Computed values

Mn(IO3)2 (P21) was studied in r2SCAN with spin–orbit coupling, where its magnetocrystalline anisotropy constant equals 0.21 MJ/m³.
Within r2SCAN with spin–orbit coupling, C₂LaMn₂ (#139) is found to have a magnetocrystalline anisotropy constant of 2.14 MJ/m³, a magnetic anisotropy energy (MAE) of 0.43 meV per magnetic atom, a μ₀H_K of 9.3 T, a magnetic hardness parameter κ of 2.84, a theoretical maximum energy product of 67 kJ/m³ and a total spin magnetisation (μ₀M_spin) of 0.58 T.
Within r2SCAN with spin–orbit coupling, CrO₆SbZr (#102) is found to have a magnetocrystalline anisotropy constant of -0.063 MJ/m³ and a magnetic anisotropy energy (MAE) of -0.041 meV per magnetic atom.
CoGaRhZr (#216) was studied in r2SCAN with spin–orbit coupling, where its magnetocrystalline anisotropy constant equals -0.76 MJ/m³ and its magnetic anisotropy energy (MAE) equals -0.28 meV per magnetic atom.